Simulation summary

r2SCAN and r2SCAN+rVV10 run on Hg₂GeSe₄ (I-4) finished: high-frequency dielectric constant ε∞ = 9.42, ionic permittivity = 7.77, n = 3.07, birefringence δ = 0.113, below-gap reflectance = 0.259, electronic polarizability = 32.5 Å³ per formula unit
HSE06 hybrid DFT run on K₇Ta(SO₄)₆ (R-3) finished: high-frequency dielectric constant ε∞ = 2.27, n = 1.51, birefringence δ = 0.011, below-gap reflectance = 0.041, electronic polarizability = 44.0 Å³ per formula unit